Simulation summary

* InAl3Sb4 [R3m]: GGA-PBEsol (remark: doubtful) lattice thermal conductivity κL along c at 300 K 9.037 W m⁻¹ K⁻¹
* Al2AsSb [P3m1], biaxially strained by -2.4% in the (10-10) plane: GGA-PBEsol (remark: doubtful) lattice thermal conductivity κL along c at 300 K 15.38 W m⁻¹ K⁻¹